{"compound": "Ba2MgIn", "space_group": "Fm-3m", "method": "DFT (r2SCAN)", "conventional cell volume (16 atoms) [Å³]": 635.5, "volume per atom [Å³]": 39.72}